Compound, Theory, Frequency of the lowest Γ-point optical mode (negative values denote imaginary frequencies) [cm^-1], Directionally averaged linear coefficient of thermal expansion (CTE) at 300 K [ppm/K], Mode-averaged Grüneisen parameter at T = 300 K, Constant-pressure heat capacity at 300 K [J/(mol K)], S(298.15 K) [J/(mol K)]
gersdorffite-P213 (NiAsS), PET-OMAD-S (machine-learned potential), 110.7, 9.958, 1.401, 68.70, 80.07